Computed values

When hexagonal Zr8NbPb3C6 (P63/mcm) (element: Pb) is calculated with a learned potential, harmonic, at constant volume, without any electrons' part, on a structure that the potential relaxed and DFT didn't, the harmonic heat capacity at 298 K by a learned potential is 364 J/(mol K).
When TaCo2Al (P4/mmm) is calculated with GGA-PBEsol, the lowest optical phonon at the zone centre (negative if imaginary) is 144.2 cm⁻¹, the mean linear thermal expansion coefficient at 300 K is 8.893 10⁻⁶/K, the mean Grüneisen parameter at 300 K is 1.887, the heat capacity at constant pressure at 300 K is 93.60 J/(mol K) and the entropy at 298.15 K is 112.88 J/(mol K).
We ran PBEsol+DMFT on monoclinic LaRuPbSi (P21/m) and found that its electronic heat capacity coefficient γ is 4.056 mJ/(mol K²).
We ran r²SCAN on BaMg3 (Cmcm) and found that its energy above hull is 71 meV/atom, its cohesive energy is 1.81 eV/atom, its states at Fermi level is 0.63 per eV per atom, its unenhanced Sommerfeld coefficient is 5.96 mJ/(mol K²) and its density is 2.68 g/cm³.
When rhombohedral Cu3Cr8SnS16 (R3m) is calculated with r²SCAN, the vibrational entropy (50 K) is 42 J/(mol K), the vibrational entropy (100 K) is 174 J/(mol K), the vibrational entropy (200 K) is 470 J/(mol K), the vibrational entropy (298 K) is 703 J/(mol K), the vibrational entropy (600 K) is 1162 J/(mol K) and the vibrational entropy (1000 K) is 1509 J/(mol K).
We ran r²SCAN on orthorhombic Ba5SrIn6 (Immm) and found that its energy above hull is 41 meV/atom, its cohesive energy is 2.73 eV/atom, its states at Fermi level is 0.19 per eV per atom, its unenhanced Sommerfeld coefficient is 5.3 mJ/(mol K²) and its density is 5.32 g/cm³.
We ran r²SCAN on Hf4CuAg (P4/mmm) and found that its energy above hull is 1 meV/atom, its cohesive energy is 5.50 eV/atom, its states at Fermi level is 0.50 per eV per atom, its unenhanced Sommerfeld coefficient is 7.08 mJ/(mol K²), its density is 12.57 g/cm³ and its formation energy with spin-orbit coupling is -0.131 eV/atom.
When tetragonal TaCo (P4/mmm) is calculated with PBEsol+DMFT (remark: not the ground state), the electronic heat capacity coefficient γ is 15.150 mJ/(mol K²).
We ran PBEsol+DMFT on the (110) surface of ZrNbO4 (I41md) (7.2 Å film) and found that its electronic heat capacity coefficient γ is 14.208 mJ/(mol K²).
We ran r2SCAN+rVV10 on cubic ordered FrBr0.75Cl0.25 (Pm-3m) and found that its vibrational entropy (50 K) is 38.0 J/(mol K), its vibrational entropy (100 K) is 68.0 J/(mol K), its vibrational entropy (200 K) is 101.4 J/(mol K), its vibrational entropy (298 K) is 121.0 J/(mol K), its vibrational entropy (600 K) is 155.8 J/(mol K) and its vibrational entropy (1000 K) is 181.2 J/(mol K).
We ran r²SCAN on orthorhombic Sc3Au2In2 (Cmmm) and found that its energy above hull is 87 meV/atom, its cohesive energy is 4.06 eV/atom, its states at Fermi level is 0.52 per eV per atom, its unenhanced Sommerfeld coefficient is 8.68 mJ/(mol K²), its density is 8.58 g/cm³ and its formation energy with spin-orbit coupling is -0.693 eV/atom.
When cubic TaSn (P213) is calculated with r²SCAN, the energy above hull is 109 meV/atom, the cohesive energy is 5.56 eV/atom, the states at Fermi level is 0.34 per eV per atom, the unenhanced Sommerfeld coefficient is 1.62 mJ/(mol K²), the density is 12.51 g/cm³ and the formation energy with spin-orbit coupling is 0.040 eV/atom.
We ran r²SCAN on NdRhZn (Pnma) and found that its energy above hull is 0.0 meV/atom, its states at Fermi level is 0.47 per eV per atom, its unenhanced Sommerfeld coefficient is 3.33 mJ/(mol K²) and its density is 8.71 g/cm³.
We ran r²SCAN on tetragonal Sr5AgAu2 (I4/mcm) and found that its energy above hull is 3 meV/atom, its cohesive energy is 2.85 eV/atom, its states at Fermi level is 0.59 per eV per atom, its unenhanced Sommerfeld coefficient is 11.04 mJ/(mol K²), its density is 5.67 g/cm³ and its formation energy with spin-orbit coupling is -0.516 eV/atom.
When tetragonal Ta5Mn3 (P4/mmm) is calculated with PBEsol+DMFT at 600 K with a fixed double counting, the magnetic ions' share of the states at the poorer edge of the gap by DMFT, taken as 0 if there is no gap or a wide band sets it is 0.00 % and the electronic heat capacity coefficient by DMFT is 7.76 mJ/(mol K²).
We ran r²SCAN on rhombohedral Mg16Al12S (R3m) and found that its energy above hull is 103 meV/atom, its cohesive energy is 2.56 eV/atom, its states at Fermi level is 0.34 per eV per atom, its unenhanced Sommerfeld coefficient is 23.2 mJ/(mol K²) and its density is 2.16 g/cm³.